Computed values

We ran r²SCAN+SOC on Au₂Pt₃ [P3̄m1, No. 164] and found that its volume of the conventional unit cell is 80.45 Å³ and its number of formula units Z is 1. When CoGeAs [Pmn2₁, No. 31] is calculated with r²SCAN, the volume of the conventional unit cell (Z = 2) is 90.24 Å³ and the volume per atom is 15.04 Å³. We ran r²SCAN on ZrPbO₃ [Amm2, No. 38] and found that its volume of the conventional unit cell (Z = 2) is 146.8 Å³. When Nb₈B₄Sn₂SeS [Imm2, No. 44] is calculated with GGA-PBEsol, the volume of the conventional unit cell is 485.9 Å³ and the number of atoms in the cell is 32. When LaCN2Cl [P21/m] is calculated with PET-OMAD-S (machine-learned potential), the volume of the conventional unit cell is 159.8 Å³, the number of formula units Z is 2 and the volume per atom is 15.98 Å³. When NiPtSi₂ [Pmn2₁, No. 31] is calculated with GGA-PBE, the volume of the conventional unit cell (Z = 2) is 111.3 Å³. When Rh₄MgSr₂Ge₃ [P4̄m2, No. 115] is calculated with r²SCAN, the volume of the conventional unit cell is 189.4 Å³ and the number of formula units Z is 1. We ran HSE on GaTlO₂ [Ima2, No. 46] and found that its volume of the conventional unit cell is 254.7 Å³, its number of atoms in the cell is 16 and its volume per atom is 15.92 Å³. When Lu2W3O12 [Pbcn] is calculated with r²SCAN, the volume of the conventional unit cell (Z = 4) is 1373 Å³. We ran optB88-vdW on CIF₃ [Cmc2₁, No. 36] and found that its volume of the conventional unit cell is 373.4 Å³ and its number of formula units Z is 4. When AlNbN₂ [P3̄m1, No. 164] is calculated with LDA, the volume of the conventional unit cell (8 atoms) is 74.80 Å³. When Rb2TeCl6 [I4/m] is calculated with GGA-PBEsol, the volume of the conventional unit cell (Z = 2) is 536.7 Å³ and the volume per atom is 29.82 Å³.